First-principles data

r²SCAN+rVV10, harmonic, at constant volume gives SSb2Te2 [R-3m] (element: Sb) a r2SCAN harmonic phonon heat capacity at 298 K of 121.5 J/(mol K).
r²SCAN+rVV10, harmonic, at constant volume gives Er2I2S [R-3m] a r2SCAN harmonic phonon heat capacity at 298 K of 118.5 J/(mol K).
r²SCAN, harmonic, at constant volume gives Ag2Pd [C2/m] a r2SCAN harmonic phonon heat capacity at 298 K of 72.6 J/(mol K).
r²SCAN, harmonic, at constant volume gives Al3La12N6Th [P4/mmm] a r2SCAN harmonic phonon heat capacity at 298 K of 515 J/(mol K).
r²SCAN, harmonic, at constant volume predicts that BBe2CuS4 [I-42m] has a r2SCAN harmonic phonon heat capacity at 298 K of 149.6 J/(mol K).
r²SCAN+rVV10, harmonic, at constant volume gives phosphorus sesquisulfide (P4S3) [Pnma] a r2SCAN harmonic phonon heat capacity at 298 K of 146.3 J/(mol K). In experiments on P4S3 (A), the heat capacity is 38.867 cal/(mol K) (298 K).
r²SCAN, harmonic, at constant volume predicts that ZnGa4As4S [R3m] has a r2SCAN harmonic phonon heat capacity at 298 K of 231 J/(mol K).
r²SCAN+rVV10, harmonic, at constant volume predicts that AgIRb2 [P4/mmm] (element: Ag) has a r2SCAN harmonic phonon heat capacity at 298 K of 99.2 J/(mol K).
r²SCAN, harmonic, at constant volume predicts that Ca2Ge7O16 [P-4b2] has a r2SCAN harmonic phonon heat capacity at 298 K of 440 J/(mol K).
r²SCAN, harmonic, at constant volume gives AlCd11PTe15Zn4 [Cm] (element: P) a r2SCAN harmonic phonon heat capacity at 298 K of 771 J/(mol K).
r²SCAN+rVV10, harmonic, at constant volume gives As4Ga4HgSe [R3m] a r2SCAN harmonic phonon heat capacity at 298 K of 234 J/(mol K).
r²SCAN, harmonic, at constant volume gives ruthenium monophosphide (RuP) [P21/c] a r2SCAN harmonic phonon heat capacity at 298 K of 43.4 J/(mol K).
r²SCAN, harmonic, at constant volume predicts that GaNaS4Sn [I-4] has a r2SCAN harmonic phonon heat capacity at 298 K of 158.2 J/(mol K).
r²SCAN+rVV10, harmonic, at constant volume predicts that PSbSn [Pbam] has a r2SCAN harmonic phonon heat capacity at 298 K of 69.9 J/(mol K).
r²SCAN, harmonic, at constant volume gives Bi15O64ScV16 [I-4m2] a r2SCAN harmonic phonon heat capacity at 298 K of 1843 J/(mol K).
r²SCAN, harmonic, at constant volume predicts that La4Cu2Te3 [C2/m] has a r2SCAN harmonic phonon heat capacity at 298 K of 219.6 J/(mol K).
r²SCAN, harmonic, at constant volume gives CsC6 [P6/mmm] a r2SCAN harmonic phonon heat capacity at 298 K of 79.1 J/(mol K).
r²SCAN, harmonic, at constant volume gives Hf3MgN4 [R-3m] (element: Mg) a r2SCAN harmonic phonon heat capacity at 298 K of 156.0 J/(mol K).
r²SCAN+rVV10, harmonic, at constant volume gives C2TeTm2 [C2/m] a r2SCAN harmonic phonon heat capacity at 298 K of 104.0 J/(mol K).
r²SCAN+rVV10, harmonic, at constant volume gives SiTe2 [P-3m1] a r2SCAN harmonic phonon heat capacity at 298 K of 71.1 J/(mol K).
r²SCAN, harmonic, at constant volume gives Sr9Sn3N2 [P-3m1] a r2SCAN harmonic phonon heat capacity at 298 K of 333 J/(mol K).
r²SCAN, harmonic, at constant volume predicts that RbHf2N3 [I4/mmm] has a r2SCAN harmonic phonon heat capacity at 298 K of 119.4 J/(mol K).
r²SCAN, harmonic, at constant volume gives As2Cd3HgI3 [Pa-3] (element: Hg) a r2SCAN harmonic phonon heat capacity at 298 K of 218.7 J/(mol K).
r²SCAN, harmonic, at constant volume gives CdLa2O4 [Pnma] a r2SCAN harmonic phonon heat capacity at 298 K of 149.8 J/(mol K).